When CoPt6In (P4/mmm) is calculated with DFT (r2SCAN), the Co-projected spin moment magnitude from a calculation with spin-orbit coupling is 2.38 Bohr magnetons and the net spin moment with SOC is 3.62 μB per formula unit.

When KLi2UCl6 (C2/c) is calculated with r²SCAN+U, the U-projected spin moment magnitude from a calculation with spin-orbit coupling is 2.61 Bohr magnetons and the net spin moment with SOC is 2.90 μB per formula unit.

When AmSe2At2 (P-1) is calculated with r²SCAN+rVV10, the Am-projected spin moment magnitude from a calculation with spin-orbit coupling is 5.82 Bohr magnetons, the Se-projected spin moment magnitude from a calculation with spin-orbit coupling is 0.14 Bohr magnetons and the At-projected spin moment magnitude from a calculation with spin-orbit coupling is 0.12 Bohr magnetons.

When K3BiPu2O9 (Cm) is calculated with DFT (r2SCAN), the Pu-projected spin moment magnitude from a calculation with spin-orbit coupling is 1.71 Bohr magnetons.

When SrMnPuO6 (P-31c) is calculated with DFT (r2SCAN), the Mn-projected spin moment magnitude from a calculation with spin-orbit coupling is 2.44 Bohr magnetons, the Pu-projected spin moment magnitude from a calculation with spin-orbit coupling is 1.91 Bohr magnetons and the net spin moment with SOC is 4.88 μB per formula unit.

We ran r²SCAN+rVV10 on Rb2Hg2CrBr4 (I4/mmm) and found that its Cr-projected spin moment magnitude from a calculation with spin-orbit coupling is 3.40 Bohr magnetons.

We ran DFT (r2SCAN) on PbRuTeO6 (P312) and found that its Ru-projected spin moment magnitude from a calculation with spin-orbit coupling is 1.12 Bohr magnetons.

When GdYC2I2 (Cm) is calculated with r²SCAN+rVV10, the Gd-projected spin moment magnitude from a calculation with spin-orbit coupling is 6.90 Bohr magnetons.

When Ba2NpO4 (I4/mmm) is calculated with DFT (r2SCAN), the Np-projected spin moment magnitude from a calculation with spin-orbit coupling is 2.43 Bohr magnetons and the net spin moment with SOC is 2.86 μB per formula unit.

When TaNb4S8 (P63/mmc) is calculated with DFT (r2SCAN), the Ta-projected spin moment magnitude from a calculation with spin-orbit coupling is 0.54 Bohr magnetons and the net spin moment with SOC is 1.04 μB per formula unit.

When MnPd5Sb (P4/mmm) is calculated with DFT (r2SCAN), the Mn-projected spin moment magnitude from a calculation with spin-orbit coupling is 4.24 Bohr magnetons and the net spin moment with SOC is 4.55 μB per formula unit.

We ran r²SCAN+rVV10 on FrCuPaS3 (Cmcm) and found that its Pa-projected spin moment magnitude from a calculation with spin-orbit coupling is 0.83 Bohr magnetons.

When FePt2 (P63/mmc) is calculated with DFT (r2SCAN), the Fe-projected spin moment magnitude from a calculation with spin-orbit coupling is 3.37 Bohr magnetons, the Pt-projected spin moment magnitude from a calculation with spin-orbit coupling is 0.39 Bohr magnetons and the net spin moment with SOC is 4.07 μB per formula unit.

We ran DFT (r2SCAN) on BaCo4Sn6 (I-42m) and found that its Co-projected spin moment magnitude from a calculation with spin-orbit coupling is 0.63 Bohr magnetons and its net spin moment with SOC is 1.99 μB per formula unit.

We ran r²SCAN+U on K2Sr2PuO6 (C2/m) and found that its Pu-projected spin moment magnitude from a calculation with spin-orbit coupling is 1.96 Bohr magnetons and its net spin moment with SOC is 1.88 μB per formula unit.

We ran r²SCAN+rVV10 on TlPdI2Br6 (P1) and found that its Pd-projected spin moment magnitude from a calculation with spin-orbit coupling is 0.38 Bohr magnetons.

When LiTl2NpCl6 (P21/c) is calculated with r²SCAN+U, the Np-projected spin moment magnitude from a calculation with spin-orbit coupling is 3.57 Bohr magnetons and the net spin moment with SOC is 3.88 μB per formula unit.

We ran r²SCAN+U on TiTa3(PO4)6 (P1) and found that its Ti-projected spin moment magnitude from a calculation with spin-orbit coupling is 0.71 Bohr magnetons and its net spin moment with SOC is 1.00 μB per formula unit.

We ran DFT (r2SCAN) on Ba2BiOsO6 (R-3) and found that its Os-projected spin moment magnitude from a calculation with spin-orbit coupling is 1.32 Bohr magnetons.

We ran DFT (r2SCAN) on Ti5NbSn2 (I4/mmm) and found that its Nb-projected spin moment magnitude from a calculation with spin-orbit coupling is 0.15 Bohr magnetons and its net spin moment with SOC is 2.33 μB per formula unit.

We ran DFT (r2SCAN) on Mn2Pd9Sn (P4/mmm) and found that its Mn-projected spin moment magnitude from a calculation with spin-orbit coupling is 4.17 Bohr magnetons and its net spin moment with SOC is 9.59 μB per formula unit.

We ran DFT (r2SCAN) on CsBaPuO4 (I4mm) and found that its Pu-projected spin moment magnitude from a calculation with spin-orbit coupling is 2.55 Bohr magnetons.

We ran DFT (r2SCAN) on Rb3HgF6 (P21/c) and found that its Hg-projected spin moment magnitude from a calculation with spin-orbit coupling is 0.33 Bohr magnetons.

When Yb5Sn3 (P63/mcm) is calculated with DFT (r2SCAN), the Yb-projected spin moment magnitude from a calculation with spin-orbit coupling is 0.18 Bohr magnetons and the net spin moment with SOC is 0.62 μB per formula unit.